r2SCAN+rVV10 run on CsRb4SnP3 (C2/m) finished: volume of the conventional unit cell = 1195 Å³, number of formula units Z = 4, volume per atom = 33.19 Å³
DFT-PBEsol run on Ag₃NbS₂TeSe (Cm) finished: unit cell volume = 440.7 Å³, number of atoms in the cell = 16
DFT-PBEsol run on Mg-Sc-Pd compound Mg₂ScPd₃ (P4/mmm) finished: unit cell volume (6 atoms) = 97.40 Å³
DFT-r2SCAN run on molybdenum phosphide (MoP) (P6̄m2) finished: conventional cell volume (2 atoms) = 28.87 Å³
optB88-vdW run on nickel vanadium sulfide NiV₂S₄ (C2/m) finished: unit cell volume = 208.5 Å³, number of formula units Z = 2
SevenNet-0+D3(BJ) (machine-learned potential) run on ordered ScI₁.₅Br₁.₅ (R3) finished: cell volume (hexagonal axes) = 825.8 Å³, number of atoms in the cell = 24
r2SCAN+rVV10 run on Sc2SbTe (P63/mmc) finished: unit-cell volume = 202.4 Å³, number of atoms in the cell = 8
DFT-HSE06 run on Au2HgSiS3Se (Cm) finished: unit-cell volume = 402.0 Å³, number of formula units Z = 2